Computed values

PbYCuSe3 (space group Pnma, orthorhombic), temperature: 300 / Boltzmann equation in PET-MAD, on a structure that the potential relaxed and DFT didn't / mean width of the phonons, as a share of their frequency, at 300 K by the Boltzmann equation in a learned potential: 13.02 %